Al<sub>7</sub>Ag<sub>2</sub> (#162) by PBEsol (remark: doubtful) => N(E) within ~0.2 eV of E<sub>F</sub> 0.311 states/eV per atom
ZnCo<sub>2</sub>ZrHf (#44), under uniaxial strain of +0.75% in the [010] direction by OFR2 => N(E) within ~0.2 eV of E<sub>F</sub> 0.886 states/eV per atom, elastic strain energy 0.469 meV per atom, σ (uniaxial, tension positive) 1.442 GPa
Ru<sub>4</sub>Zr<sub>5</sub>Sc(101) surface (#123), 12.7-Å-thick slab by r2SCAN+rVV10 => N(E) within ~0.2 eV of E<sub>F</sub> 0.796 states/eV per atom
Rh4Zn3As (I4/mmm), on the lattice of Rh4Zn3Sb by HSE06 => N(E) within ~0.2 eV of E<sub>F</sub> 0.174 states/eV per atom
MnTi<sub>4</sub>Hf (#12) by HSE06 => N(E) within ~0.2 eV of E<sub>F</sub> 0.453 states/eV per atom, G<sub>VRH</sub> 81.72 GPa, modulus of elasticity (Hill average) 204.0 GPa, VRH Poisson's ratio 0.248, isotropic aggregate V<sub>P</sub> 5.875 km s⁻¹, transverse elastic wave velocity in the polycrystal 3.400 km s⁻¹
BaPtAu4 (Cmmm), at 2 GPa by r2SCAN => N(E) within ~0.2 eV of E<sub>F</sub> 0.277 states/eV per atom
Al<sub>5</sub>Au<sub>4</sub> (#2) by LDA => N(E) within ~0.2 eV of E<sub>F</sub> 0.264 states/eV per atom
AlAgNiHf (#216), keeping the TiNiAgAl lattice by LDA => N(E) within ~0.2 eV of E<sub>F</sub> 0.348 states/eV per atom, Fermi velocity averaged over the Fermi surface 3.114 10⁵ m/s, maximum site-projected spin moment 0.000 μ_B
Ru<sub>3</sub>Mo<sub>2</sub>Co (#187), keeping the WMo<sub>2</sub>Ru<sub>3</sub> lattice by PBEsol => N(E) within ~0.2 eV of E<sub>F</sub> 1.054 states/eV per atom, spin polarization near the Fermi level -7.05 %, maximum site-projected spin moment 1.533 μ_B
MgRuSn (Pmmm) by WC => N(E) within ~0.2 eV of E<sub>F</sub> 0.471 states/eV per atom, Fermi velocity averaged over the Fermi surface 6.456 10⁵ m/s
PtAl5 (P-3m1), on the lattice of NiAl5 by HSE06 => N(E) within ~0.2 eV of E<sub>F</sub> 0.282 states/eV per atom
TaSiC2 (Pmm2) by TPSS => N(E) within ~0.2 eV of E<sub>F</sub> 0.326 states/eV per atom, Fermi velocity averaged over the Fermi surface 4.437 10⁵ m/s
CrB-type manganese monoboride, -0.8% (010) biaxial strain by HISS => N(E) within ~0.2 eV of E<sub>F</sub> 0.226 states/eV per atom, spin polarization near the Fermi level -12.53 %, maximum site-projected spin moment 2.843 μ_B
Sc<sub>5</sub>AsBi<sub>4</sub> (#71), keeping the Sc<sub>5</sub>SbBi<sub>4</sub> lattice by r2SCAN => N(E) within ~0.2 eV of E<sub>F</sub> 0.165 states/eV per atom
Ba2IrCu (R3m) by HSE06 => N(E) within ~0.2 eV of E<sub>F</sub> 0.360 states/eV per atom
Ru<sub>3</sub>Mo<sub>2</sub>Ti (#187) by r2SCAN => N(E) within ~0.2 eV of E<sub>F</sub> 1.143 states/eV per atom
AlZn<sub>2</sub>Y<sub>3</sub> (#123) by r2SCAN+SOC => N(E) within ~0.2 eV of E<sub>F</sub> 0.728 states/eV per atom
KSmS2 (R-3m), (11-20) surface, 4.1 Å film by PBEsol => N(E) within ~0.2 eV of E<sub>F</sub> 1.951 states/eV per atom, spin polarization near the Fermi level 100 %, maximum site-projected spin moment 5.197 μ_B
GaCu<sub>2</sub>Zr(10-10) surface (#194), 10.8-Å-thick slab by PBEsol => N(E) within ~0.2 eV of E<sub>F</sub> 0.507 states/eV per atom
L10 RhTi, under uniaxial strain of -3% in the [001] direction by rSCAN (remark: doubtful: the average over energy may be far from the value at the Fermi level itself, and can even change the other way) => N(E) within ~0.2 eV of E<sub>F</sub> 1.277 states/eV per atom
InNiMg(100) surface (#62), 4.3-Å-thick slab by HSE06 (remark: doubtful) => N(E) within ~0.2 eV of E<sub>F</sub> 0.689 states/eV per atom
WTaSe<sub>3</sub>S (#6), -0.75% (001) biaxial strain by HISS+SOC => N(E) within ~0.2 eV of E<sub>F</sub> 0.342 states/eV per atom
nickel monosilicide (NiSi) (#71) by rev-vdW-DF2 => N(E) within ~0.2 eV of E<sub>F</sub> 0.532 states/eV per atom, Fermi velocity averaged over the Fermi surface 4.366 10⁵ m/s
Sn<sub>3</sub>Pu (#221) by HSE06 (remark: not the ground state) => N(E) within ~0.2 eV of E<sub>F</sub> 0.752 states/eV per atom, spin polarization near the Fermi level 41.32 %, maximum site-projected spin moment 5.182 μ_B
Heusler AlRu<sub>2</sub>Nb, +1% (001) biaxial strain by r2SCAN => N(E) within ~0.2 eV of E<sub>F</sub> 0.043 states/eV per atom, elastic strain energy 4.359 meV per atom, half-trace of the in-plane stress tensor (compression negative) 4.742 GPa
ZnPdYGe<sub>2</sub> (#119) by PBEsol => N(E) within ~0.2 eV of E<sub>F</sub> 0.203 states/eV per atom, G<sub>VRH</sub> 49.74 GPa, modulus of elasticity (Hill average) 129.8 GPa, elastic tensor component C<sub>11</sub> 168.1 GPa, elastic tensor component C<sub>12</sub> 66.23 GPa, elastic tensor component C<sub>13</sub> 86.90 GPa
PtScMg (#63), -1.5% (001) biaxial strain by r2SCAN => N(E) within ~0.2 eV of E<sub>F</sub> 0.580 states/eV per atom, elastic strain energy 4.966 meV per atom, half-trace of the in-plane stress tensor (compression negative) -2.848 GPa
AgZrSc<sub>4</sub> (#123), +2.4% biaxial strain in (001), no Poisson relaxation by PBEsol => N(E) within ~0.2 eV of E<sub>F</sub> 1.507 states/eV per atom, elastic strain energy 11.13 meV per atom, half-trace of the in-plane stress tensor (compression negative) 3.225 GPa
Ba2InO4 (I4/mmm) by HSEsol => N(E) within ~0.2 eV of E<sub>F</sub> 0.392 states/eV per atom
rutile MoO2 (P42/mnm), +2.4% shear strain between [110] and [001] by vdW-DF (remark: doubtful: the run may have ended in a false, metastable or unconverged electronic or spin state) => N(E) within ~0.2 eV of E<sub>F</sub> 1.315 states/eV per atom, maximum site-projected spin moment 0.002 μ_B
YAgZnAl2 (I4mm), on the lattice of YCuZnAl2 by M11-L => N(E) within ~0.2 eV of E<sub>F</sub> 0.357 states/eV per atom
Al<sub>2</sub>NiLu (#63), keeping the LuNiIn<sub>2</sub> lattice by r2SCAN (remark: doubtful: the average over energy may be far from the value at the Fermi level itself, and can even change the other way) => N(E) within ~0.2 eV of E<sub>F</sub> 0.443 states/eV per atom